{"formula": "CoFe4GaO8", "sg": "P2/m", "xc": "r²SCAN+U", "largest atom-resolved magnetic moment [μB]": 3.98, "magnetisation μ0M [T]": 1.24, "energy advantage of parallel spin alignment over the best alternative arrangement [meV per magnetic atom]": -55}
{"formula": "Prussian blue analogue CsMnCrC6N6", "xc": "DFT (r2SCAN)", "largest atom-resolved magnetic moment [μB]": 4.20, "magnetisation μ0M [T]": 0.07, "energy advantage of parallel spin alignment over the best alternative arrangement [meV per magnetic atom]": -42}
{"formula": "Ni2Li3O2F3", "sg": "I4/mmm, tetragonal", "xc": "B3LYP", "largest atom-resolved magnetic moment [μB]": 1.65, "magnetisation μ0M [T]": 0.00, "energy advantage of parallel spin alignment over the best alternative arrangement [meV per magnetic atom]": -86}
{"formula": "Co4LaKAs4", "sg": "P4/mmm, tetragonal", "xc": "DFT (r2SCAN)", "remark": "the magnetic order is undecided", "largest atom-resolved magnetic moment [μB]": 0.95, "magnetisation μ0M [T]": 0.00, "abs(P(EF)) [%]": 0.0, "energy advantage of parallel spin alignment over the best alternative arrangement [meV per magnetic atom]": -1}
{"formula": "Mo2Rb3F9", "sg": "R3m, rhombohedral", "xc": "r²SCAN+U", "largest atom-resolved magnetic moment [μB]": 1.59, "magnetisation μ0M [T]": 0.00, "energy advantage of parallel spin alignment over the best alternative arrangement [meV per magnetic atom]": -87}
{"formula": "LiY2FeO6", "sg": "P21/c", "xc": "DFT (PBE)", "largest atom-resolved magnetic moment [μB]": 2.18, "magnetisation μ0M [T]": 0.00, "energy advantage of parallel spin alignment over the best alternative arrangement [meV per magnetic atom]": -10}
{"formula": "V2MnO7", "sg": "C2/m, monoclinic", "xc": "r²SCAN+U", "largest atom-resolved magnetic moment [μB]": 2.45, "magnetisation μ0M [T]": 0.00, "energy advantage of parallel spin alignment over the best alternative arrangement [meV per magnetic atom]": -10}
{"formula": "Ni3Sb4O6F6", "sg": "I-43m, cubic", "xc": "DFT (r2SCAN)", "largest atom-resolved magnetic moment [μB]": 1.67, "magnetisation μ0M [T]": 0.00, "energy advantage of parallel spin alignment over the best alternative arrangement [meV per magnetic atom]": -84}
{"formula": "Be2NpSi2", "sg": "C2/m, monoclinic", "xc": "DFT (r2SCAN)", "remark": "the magnetic order is undecided", "largest atom-resolved magnetic moment [μB]": 3.52, "magnetisation μ0M [T]": 0.00, "abs(P(EF)) [%]": 0.0, "energy advantage of parallel spin alignment over the best alternative arrangement [meV per magnetic atom]": -3}
{"formula": "YPaPt2", "sg": "Fm-3m", "xc": "DFT (r2SCAN)", "largest atom-resolved magnetic moment [μB]": 0.77, "magnetisation μ0M [T]": 0.15, "abs(P(EF)) [%]": 22, "energy advantage of parallel spin alignment over the best alternative arrangement [meV per magnetic atom]": 21}
{"formula": "EuBa3Br4F4", "sg": "P4mm, tetragonal", "xc": "DFT (r2SCAN)", "largest atom-resolved magnetic moment [μB]": 6.81, "magnetisation μ0M [T]": 0.28, "energy advantage of parallel spin alignment over the best alternative arrangement [meV per magnetic atom]": 0.0}
{"formula": "Ni3Cu2Na5O10", "sg": "C2/m, monoclinic", "xc": "r²SCAN+U", "remark": "the magnetic order is undecided", "largest atom-resolved magnetic moment [μB]": 1.01, "magnetisation μ0M [T]": 0.06, "energy advantage of parallel spin alignment over the best alternative arrangement [meV per magnetic atom]": -1}